Simulation summary

## monoclinic Cs$_2$MgBe$_2$Se$_4$ in C2/m, No. 12
r²SCAN+rVV10 results
distance to the convex hull: 38 meV per atom
cohesive energy: 3.68 eV/atom
ρ$_{calc}$: 4.58 g/cm³

## monoclinic AmS$_2$Br$_2$ in C2/m, No. 12
r²SCAN+rVV10 results
distance to the convex hull: 84 meV per atom
cohesive energy: 3.59 eV/atom
ρ$_{calc}$: 5.21 g/cm³
ΔE$_f$ with SOC: -1.266 eV/atom

## monoclinic C$_6$H$_9$N$_3$O$_5$S in Cc, No. 9
r²SCAN+rVV10 results
distance to the convex hull: 354 meV per atom
cohesive energy: 4.46 eV/atom
ρ$_{calc}$: 1.69 g/cm³

## Na3Y2NpSe6 in C2/m
r²SCAN+rVV10 results
distance to the convex hull: 3 meV per atom
cohesive energy: 4.67 eV/atom
ρ$_{calc}$: 5.17 g/cm³
ΔE$_f$ with SOC: -1.887 eV/atom

## tetragonal LaCeO$_2$Te in I4mm, No. 107
r²SCAN results
distance to the convex hull: 1 meV per atom
cohesive energy: 6.43 eV/atom
ρ$_{calc}$: 6.61 g/cm³
ΔE$_f$ with SOC: -3.253 eV/atom

## orthorhombic Cs$_3$AuCl$_2$ in Immm, No. 71
r²SCAN+rVV10 results
distance to the convex hull: 65 meV per atom
cohesive energy: 3.06 eV/atom
ρ$_{calc}$: 4.32 g/cm³
ΔE$_f$ with SOC: -1.581 eV/atom

## monoclinic Gd$_4$N$_2$Se$_3$ in C2/m, No. 12
r²SCAN results
distance to the convex hull: 0.0 meV per atom
cohesive energy: 5.74 eV/atom
ρ$_{calc}$: 6.99 g/cm³

## LaCeCu2O2Se2 in P4mm
r²SCAN results
distance to the convex hull: 23 meV per atom
cohesive energy: 5.50 eV/atom
ρ$_{calc}$: 6.90 g/cm³

## monoclinic VOBrCl in C2, No. 5
r²SCAN+U+rVV10 results
distance to the convex hull: 1 meV per atom
ρ$_{calc}$: 3.78 g/cm³

## orthorhombic Na$_2$NiS$_2$ in Cmc2$_1$, No. 36
r²SCAN results
distance to the convex hull: 0.0 meV per atom
cohesive energy: 3.51 eV/atom
ρ$_{calc}$: 3.02 g/cm³

## Fr2AgAlCl6 in Fm-3m
r²SCAN+rVV10 results
distance to the convex hull: 12 meV per atom
ρ$_{calc}$: 4.94 g/cm³
ΔE$_f$ with SOC: -1.855 eV/atom

## tetragonal FeMoSbO$_6$ in P4$_2$nm, No. 102
r²SCAN+U results
distance to the convex hull: 34 meV per atom
ρ$_{calc}$: 6.03 g/cm³
ΔE$_f$ with SOC: -1.774 eV/atom

## BaTe3 in P-421m
r²SCAN+rVV10 results
distance to the convex hull: 0.0 meV per atom
cohesive energy: 3.52 eV/atom
ρ$_{calc}$: 6.16 g/cm³
ΔE$_f$ with SOC: -1.081 eV/atom

## tetragonal LaZnSbO in P4/nmm, No. 129
r²SCAN results
distance to the convex hull: 0.0 meV per atom
cohesive energy: 4.64 eV/atom
ρ$_{calc}$: 6.62 g/cm³
ΔE$_f$ with SOC: -1.945 eV/atom

## orthorhombic FeScO$_2$Cl$_2$ in Pmm2, No. 25
r²SCAN+U+rVV10 results
distance to the convex hull: 29 meV per atom
ρ$_{calc}$: 3.24 g/cm³

## trigonal AlH$_4$ in P$\bar{3}$1m, No. 162
r²SCAN+rVV10 results
distance to the convex hull: 47 meV per atom
cohesive energy: 2.63 eV/atom
ρ$_{calc}$: 0.87 g/cm³

## orthorhombic Pr$_3$TaO$_7$ in Cmcm, No. 63
r²SCAN results
remark: 4f levels left out
distance to the convex hull: 6 meV per atom
ρ$_{calc}$: 7.36 g/cm³
ΔE$_f$ with SOC: -3.528 eV/atom

## monoclinic Sn$_3$S$_2$Cl$_2$ in C2/m, No. 12
r²SCAN+rVV10 results
distance to the convex hull: 55 meV per atom
cohesive energy: 3.50 eV/atom
ρ$_{calc}$: 4.34 g/cm³
ΔE$_f$ with SOC: -0.754 eV/atom

## orthorhombic CaAg$_2$SnSe$_4$ in I222, No. 23
r²SCAN+rVV10 results
distance to the convex hull: 69 meV per atom
cohesive energy: 3.58 eV/atom
ρ$_{calc}$: 5.52 g/cm³
ΔE$_f$ with SOC: -0.726 eV/atom

## monoclinic C$_{13}$H$_{10}$BrN$_3$ in P2$_1$, No. 4
r²SCAN+rVV10 results
distance to the convex hull: 281 meV per atom
cohesive energy: 5.13 eV/atom
ρ$_{calc}$: 1.77 g/cm³

## tetragonal Rb$_2$PuBr$_6$ in P4/mnc, No. 128
r²SCAN+rVV10 results
distance to the convex hull: 0.0 meV per atom
cohesive energy: 3.42 eV/atom
ρ$_{calc}$: 4.71 g/cm³
ΔE$_f$ with SOC: -1.847 eV/atom

## monoclinic Rb$_3$AcU$_2$Te$_6$ in C2/m, No. 12
r²SCAN+rVV10 results
distance to the convex hull: 4 meV per atom
cohesive energy: 4.19 eV/atom
ρ$_{calc}$: 5.90 g/cm³
ΔE$_f$ with SOC: -1.383 eV/atom

## triclinic V$_2$O$_3$F$_3$ in P1, No. 1
r²SCAN+U results
distance to the convex hull: 13 meV per atom
ρ$_{calc}$: 3.46 g/cm³

## monoclinic Y(HF)(BF$_4$)$_2$F in P2$_1$/m, No. 11
r²SCAN results
distance to the convex hull: 0.0 meV per atom
cohesive energy: 5.25 eV/atom
ρ$_{calc}$: 3.22 g/cm³